1. SiO2 in I4_1/amd: r²SCAN-L cell volume V (Z = 4) 103.2 Å³
2. CdHg2Zn3S6 in Cm: Stillinger-Weber (force field) unit cell volume 534.5 Å³, number of formula units Z 2
3. Ba5Sb4O15 in P-3m1: r²SCAN unit cell volume 345.9 Å³, number of formula units Z 1, volume per atom 14.41 Å³
4. rhombohedral BiI3: HSE06+D3(BJ) unit-cell volume (hexagonal axes) 964.8 Å³, number of atoms in the cell 24, volume per atom 40.20 Å³